r²SCAN + SOC predicts that Lu₂CdS₄ [Fd3̄m, #227] has an energy separation between the VBM and the split-off band of 0.10 eV, a valence-band spin-splitting energy of 0.00 meV, a valence-band linear Rashba/Dresselhaus spin-splitting coefficient of 0.00 eV Å, a conduction-band spin splitting of 0.00 meV and a CB spin-splitting coefficient α of 0.00 eV Å. r²SCAN + SOC gives sulvanite Cu₃NbTe₄ [P4̄3m, #215] an energy separation between the VBM and the split-off band of 0.26 eV, a valence-band spin-splitting energy of 2 meV, a conduction-band spin splitting of 2 meV and a CB spin-splitting coefficient α of 0.11 eV Å. r²SCAN + SOC gives silver tetraiodozincate [I4̄2m, #121] an energy separation between the VBM and the split-off band of 0.71 eV, a valence-band spin-splitting energy of 0.00 meV and a conduction-band spin splitting of 0.00 meV. r²SCAN + SOC gives CdAu₂I₄ [I4̄, #82] an energy separation between the VBM and the split-off band of 0.39 eV, a valence-band spin-splitting energy of 0.00 meV, a conduction-band spin splitting of 0.00 meV and a CB spin-splitting coefficient α of 0.12 eV Å.